Simulation summary

According to DFT (r2SCAN), Br1 F8 H2 Rb1 (C2/m) has a ΔEf of -1.57 eV atom⁻¹.

At the r2SCAN+rVV10 level, Ag1 Ga1 Ge1 Se4 (I-4) shows a ΔEf of -0.44 eV atom⁻¹.

At the DFT (r2SCAN) level, As1 Br1 Cd2 (I-42d) shows a ΔEf of -0.54 eV atom⁻¹.

According to DFT (r2SCAN), Pt1 Ta8 (Fmmm) has a ΔEf of -0.17 eV atom⁻¹.

At the DFT (r2SCAN) level, AgGaSiS4 (I-4) shows a ΔEf of -0.69 eV atom⁻¹.

According to DFT (LDA), L21 Cu2MnAl has a ΔEf of -0.02 eV atom⁻¹.

According to r2SCAN+rVV10, Hg1 Mg2 S4 Zn1 (I-42m) has a ΔEf of -1.11 eV atom⁻¹.

At the DFT (r2SCAN) level, Cu1 Ge3 La1 (P2/m) shows a ΔEf of -0.50 eV atom⁻¹.

According to DFT (PBEsol), BiInCl6 (R-3) has a ΔEf of -1.07 eV atom⁻¹.

At the r2SCAN+U level, K2 O6 Pu3 (C2/m) shows a ΔEf of -2.96 eV atom⁻¹.

At the rVV10 level, S4 Te4 V1 W3 (P3m1) shows a ΔEf of -0.28 eV atom⁻¹.

At the DFT (r2SCAN) level, Al1 O5 Sc1 Si1 (P2_1/c) shows a ΔEf of -3.34 eV atom⁻¹.

At the revTPSS level, Mg4ZnO5 (I4/mmm) (remark: doubtful: it includes the strain energy of another functional's geometry) shows a ΔEf of -2.51 eV atom⁻¹.

At the DFT (r2SCAN) level, NaMg5B10C2 (Amm2) shows a ΔEf of -0.12 eV atom⁻¹.

According to DFT (PBEsol), Cu2 S2 Se2 Si1 Zn1 (C2) has a ΔEf of -0.49 eV atom⁻¹.

At the DFT (r2SCAN) level, Ba2GaO3 (P1) shows a ΔEf of -2.47 eV atom⁻¹.